formula	space group	method	energy difference ΔE with respect to the P3m1 arrangement having 25% dissimilar-atom pairs [meV atom⁻¹]
ordered Ge0.5Si0.5C	P63mc	DFT (PBEsol)	-6.708